{"formula": "Nb4MoAs4", "sg": "I4/m, tetragonal", "case": "(120) facet", "xc": "PBEsol", "E_surf [J m⁻²]": 1.4}
{"formula": "MnNb3S6", "sg": "P6322, hexagonal", "xc": "r2SCAN", "principal component of the electric field gradient at the manganese site [×10²¹ V/m²]": -2.67, "EFG asymmetry parameter η at the Mn site": 0.00, "magnitude of CQ(Mn) [MHz]": 21.3, "highest ν_NQR(Mn) [MHz]": 6.39, "principal component of the electric field gradient at the sulfur site [×10²¹ V/m²]": 2.94, "EFG asymmetry parameter η at the S site": 0.73}
{"formula": "LaLuO3", "sg": "Pnma", "case": "+2% uniaxial strain along [100], other dimensions held", "xc": "r2SCAN", "frequency of the lowest Γ-point optical mode (negative values denote imaginary frequencies) [cm^-1]": 73.20, "mean clamped-ion dielectric constant": 4.342, "zero-frequency electronic refractive index (directional average)": 2.084}
{"formula": "amorphous Co70B6P17C7 alloy (at.%)", "xc": "r2SCAN", "remark": "a learned potential made the glass", "harmonic specific heat at 500 K [J/g·K]": 0.491, "harmonic specific heat at 600 K [J/g·K]": 0.500}
{"formula": "MgNiPt2O6", "sg": "Cmmm", "case": "at 300 K", "xc": "r2SCAN+U", "median phonon mean free path for heat conduction [nm]": 140, "v_median of heat-carrying phonons [km s⁻¹]": 3.4, "median lifetime of the phonons responsible for heat conduction [ps]": 35}
{"formula": "SrPd2Al3", "sg": "Cmcm, orthorhombic", "xc": "r2SCAN", "spectral width of the hyperbolic regime [eV]": 0.00, "average imaginary part of the interband relative permittivity (800–2500 nm)": 33}
{"formula": "Ba0.5Ca0.5SnO3/Sr0.5Pb0.5HfO3 on Ba0.5Ca0.5SnO3(001)", "xc": "a dielectric-dependent hybrid+SOC", "Ev(Ba0.5Ca0.5SnO3) - Ev(Sr0.5Pb0.5HfO3) [eV]": -1.577, "calculated band gap Eg of Ba0.5Ca0.5SnO3 [eV]": 4.005, "calculated band gap Eg of Sr0.5Pb0.5HfO3 [eV]": 4.159}
{"formula": "Cs2RbPaSe4", "sg": "P2/m, monoclinic", "case": "at a temperature of 300 K", "xc": "r2SCAN+rVV10", "upper cut-off frequency enclosing 50% of the integrated spectral thermal conductivity κ(ω) for 100 nm grains [cm^-1]": 60, "upper cut-off frequency enclosing 90% of the integrated spectral thermal conductivity κ(ω) for 100 nm grains [cm^-1]": 148}
{"formula": "CdSe (cadmium selenide)", "sg": "R3m, rhombohedral", "xc": "r2SCAN+rVV10", "conduction-band effective mass parallel to the ab plane [m_e]": 0.11, "electron mass parallel to the c-axis [m_e]": 0.10, "expt.": "CdSe (wurtzite, P63mc): electron mass = 0.13 m_e (in the basal plane, exciton Zeeman spectra), electron mass = 0.13 m_e (along c)"}
{"formula": "Zr5P2Se4", "sg": "C2/m, monoclinic", "case": "neutral Se-site vacancy (V_Se) (6-fold site), 33 atoms/cell", "xc": "HSE06+D3(BJ)", "density of states within about 0.4 eV of the Fermi energy [states/eV per atom]": 0.359}
{"formula": "RbPrSe2", "sg": "R-3m, rhombohedral", "case": "+2.4% (10-10) biaxial strain, out-of-plane dimension fixed", "xc": "HSE06", "maximum local spin moment [Bohr magnetons]": 1.914}
{"formula": "Ni6ZnAl8", "sg": "R-3, rhombohedral", "xc": "r2SCAN", "average imaginary part of the interband relative permittivity (800–2500 nm)": 18}
{"formula": "YCo2As2", "sg": "P4/nmm, tetragonal", "xc": "r2SCAN", "mean Y Bader volume [Å^3]": 14.6, "mean Co Bader volume [Å^3]": 13.0, "mean As Bader volume [Å^3]": 18.4}
{"formula": "NaTa3O8", "sg": "Ibam, orthorhombic", "case": "Ta-site vacancy (V_Ta), Wyckoff position 8j (0.24, 0.26, 0)", "xc": "r2SCAN with HSE06 band edges", "remark": "further charges may be stable", "zero-phonon line (ZPL) for electron capture at q = 0 [eV]": 2.32, "E_rel (e⁻ capture at q = 0) [eV]": 1.27, "emission peak energy for radiative electron capture in charge state 0 [eV]": 1.05, "emission linewidth at room temperature for electron capture by the 0 charge state [eV]": 0.69}
{"formula": "Mg2CuAgAl2", "sg": "C2/m, monoclinic", "xc": "PBEsol", "mean atomic volume [Å^3/atom]": 17}
{"formula": "Y2PTe", "sg": "P63/mmc, hexagonal", "case": "(11-20) facet, 8.1-Å-thick slab", "xc": "r2SCAN", "E_surf [J m⁻²]": 1.2}